Within r2SCAN, NbVMn (space group Amm2) is found to have a maximum integrated spin magnetization within an atomic sphere of 2.49 μB and an energy of the lowest competing magnetic order relative to the lowest altermagnetic order of -74 meV per magnetic atom.

Within r2SCAN, Sc4In2CN (space group P-3m1, No. 164) is found to have a real part of the dielectric function at 633 nm of 0.49 and an absorptive part ε2 of the complex permittivity for 633 nm light of 13.